First-principles data

* Y2Ni2Sn (Immm): r2SCAN real part of the relative permittivity at 633 nm -0.45, imaginary dielectric function ε2(633 nm) 19
* tetragonal Mg1 O6 Pt1 Te1 (P4_2nm, no. 102), T = 300 K: r2SCAN median free path ℓ of the phonons that carry heat 120 nm, median group velocity vg of the heat carriers 3.6 km s⁻¹, median relaxation time τ of the heat carriers 27 ps
* rhombohedral Bi6 O12 Ta1 (R-3, no. 148): r2SCAN+rVV10 minimum ħω_p over polarizations 0.88 eV, ratio of the second-largest to the largest principal plasma energy 1, integrated solar absorptance A_sol of an optically flat surface 82 %, visible light transmittance of a film 10 nm thick 88 %, plasmonic FOM (−Re ε/Im ε) at 1064 nm 0.00, R at 1064 nm 13 %
* cubic Au1 Mg1 Sc1 Zn1 (F-43m, no. 216): r2SCAN optical absorption per unit volume of a small spherical particle in water between 400 and 700 nm 22 μm²/μm³, optical absorption per unit volume of a small spherical particle in water between 700 and 1350 nm 4.9 μm²/μm³